Computed values

Within r2SCAN+D3(BJ), Hg₂I₂P in P1̄ is found to have a directionally averaged hole effective mass (harmonic mean) of 1.112 mₑ.
Within DFT-LDA, MgPb₃Se₂Te₂ in Cmmm (remark: doubtful: the gap is so narrow that the bands may be inverted) is found to have a directionally averaged hole effective mass (harmonic mean) of 0.112 mₑ.
Within r2SCAN+D3(BJ), C₂H₆IAs in Pbca (remark: doubtful) is found to have a directionally averaged hole effective mass (harmonic mean) of 4.285 mₑ.
Within r2SCAN meta-GGA, Be₂MgSSe₃Zn in Cm is found to have a directionally averaged hole effective mass (harmonic mean) of 0.447 mₑ, a highest Γ-point phonon frequency of the simulation cell of 520.2 1/cm and an energy relative to the composition-weighted average of MgBe₂ZnSe₄ and MgBe₂ZnS₄ in their P4̄2m forms of 7.686 meV atom⁻¹.
CaCdOS in P6₃mc (under uniaxial strain of +0.5% in the [0001] direction) was studied in SCAN, where its directionally averaged hole effective mass (harmonic mean) equals 0.561 mₑ.
Within DFT (PBEsol), NaPSn in R3m is found to have a directionally averaged hole effective mass (harmonic mean) of 0.477 mₑ, an isotropic shear modulus μ (Hill approximation) of 13.35 GPa, a Young's modulus E in the Hill approximation of 35.22 GPa, an elastic stiffness c11 of 81.33 GPa and an elastic stiffness c12 of 20.10 GPa.
CdIn₂Se₂Te₂ in C2 was studied in DFT-LDA, where its directionally averaged hole effective mass (harmonic mean) equals 0.120 mₑ.
Be₃CdHg₃S₇ in R3m (under uniaxial strain of -1% in the [0001] direction) was studied in r2SCAN meta-GGA, where its directionally averaged hole effective mass (harmonic mean) equals 0.388 mₑ, its energy relative to the unstrained structure equals 0.835 meV atom⁻¹ and its uniaxial tensile stress (negative in compression) equals -1.261 GPa.